Ti2SnC MAX phase by PBE → density of electronic states g(E) within roughly 0.2 eV on either side of the Fermi level 0.437 states/eV per atom
HfZr2NbN4 [#187] by PBEsol → cell volume per atom 11.3 Å³ per atom